Simulation summary

formula & symmetry & functional & result \\
\hline
NaSr2CrF8 & P21/c & r2SCAN+U & m(Cr) 2.39 Bohr magnetons \\
Ir2FeMg & Fm-3m, #225 & r²SCAN & m(Fe) 3.42 Bohr magnetons; m(Ir) 0.47 Bohr magnetons \\
NiMnSc & Imma, #74 & r²SCAN & m(Sc) -0.46 Bohr magnetons; m(Mn) 3.29 Bohr magnetons; m(Ni) 0.53 Bohr magnetons \\
Sn3MgSc5 & P63/mcm, #193 & r²SCAN & m(Sn) -0.07 Bohr magnetons \\
MnNbB4 & P6/mmm, #191 & r²SCAN & m(Nb) -0.06 Bohr magnetons; m(Mn) 2.86 Bohr magnetons \\
Hf2Fe3Ru & P63/mmc & r²SCAN & m(Hf) -0.45 Bohr magnetons; m(Fe) 2.53 Bohr magnetons; m(Ru) 0.48 Bohr magnetons \\
MnFe3P4O16 & Pmn21, #31 & r2SCAN+U & m(Mn) -3.29 Bohr magnetons \\
ZnCo4Fe3 & P4/mmm, #123 & r²SCAN & m(Co) 1.70 Bohr magnetons; m(Zn) -0.09 Bohr magnetons \\
MnNbTaB4 & Imm2, #44 & r²SCAN & m(Ta) -0.05 Bohr magnetons; m(Mn) 2.62 Bohr magnetons \\
KBaFe2Cl8 & P-1 & r2SCAN+U+rVV10 & m(Fe) 3.74 Bohr magnetons \\
PuCe2K3Te6 & C2/m, #12 & r2SCAN+rVV10 & m(Ce) 1.04 Bohr magnetons; m(Pu) 4.96 Bohr magnetons \\
Fe2CuBa2F14 & C2/c, #15 & r2SCAN+U & m(Cu) -1.17 Bohr magnetons; m(Fe) 3.64 Bohr magnetons \\
NiBiSe & Pmn21, #31 & r²SCAN & m(Ni) 0.36 Bohr magnetons; m(Se) 0.05 Bohr magnetons \\
Mn2IBr2F & P3m1 & r2SCAN+U+rVV10 & m(I) 0.08 Bohr magnetons; m(F) -0.05 Bohr magnetons \\
CrK2Cl4 & I4/mmm, #139 & r2SCAN+U+rVV10 & m(Cr) 3.50 Bohr magnetons \\
LiAgPuBr6 & P-31c & r2SCAN+rVV10 & m(Pu) 4.07 Bohr magnetons; m(Br) -0.04 Bohr magnetons \\